DFT results

Formula & Symmetry & Theory & Remark & Highest optical phonon frequency at Γ [cm^-1] \\
\hline
ordered KTa$_{0.5}$Nb$_{0.5}$O$_{3}$ & #44 & r²SCAN & without LO-TO splitting & 915 \\